Simulation summary

- potassium sodium chromium oxide (KNaCrO4) (space group Imma, orthorhombic): r2SCAN+U volumetric mass density 2.95 g/cc
- YMg2Ir3 intermetallic (space group P-3m1, trigonal): r2SCAN meta-GGA volumetric mass density 11.94 g/cc, E_compound − E_competing phases 138 meV atom⁻¹, cohesive energy per atom 5.29 eV/atom, electronic DOS g(E_F) 0.38 per eV per atom